- Y$_{2}$CS (R3m, no. 160): r2SCAN + SOC valence-band spin splitting 0.00 meV, SOC-induced conduction-band spin splitting 0.00 meV, conduction-band spin-splitting constant α 0.06 eV Å
- Cs2TlInF6 (Fm-3m): r2SCAN + SOC valence-band spin splitting 0.00 meV, k-linear spin-splitting coefficient of the valence band 0.00 eV Å, SOC-induced conduction-band spin splitting 0.00 meV, conduction-band spin-splitting constant α 0.00 eV Å